First-principles data

CoPS (Pmn21); DFT-HSE06; theoretical Eg: 1.16 eV; vs expt.: CoPS (pyrite-type derivative, tetragonal): band gap = 0.4 eV (298 K)
alpha-PbO2-type GeO2 (#60), (001) surface plane, 7.2 Å thick film; RPBE (remark: doubtful: it includes the strain energy of another functional's geometry); surface formation energy: 0.98 J/m^2
P2Te4O13 (#14); DFT-r2SCAN; electronic part of the relative permittivity (εel): 4.05
Tl2AuInS4 (I4/mcm); HSEsol; volume: 24.7 Å³/atom
MgCdZnO3 (P3m1); DFT-PBEsol; Voigt–Reuss–Hill shear modulus: 28.81 GPa; E_Hill: 79.99 GPa; second-order elastic constant C11: 164.7 GPa; second-order elastic constant C12: 90.17 GPa; second-order elastic constant C13: 87.62 GPa
Pd6Au2B (#164); DFT-r2SCAN; volume: 14.8 Å³/atom
Cs2InGaH4 (#51); DFT-r2SCAN; volume: 24.6 Å³/atom
Rb2PtH6 (#225); DFT-r2SCAN; density: 4.02 g/cm^3; ΔE vs. competing phases: -101 meV atom⁻¹; E_coh: 2.83 eV/atom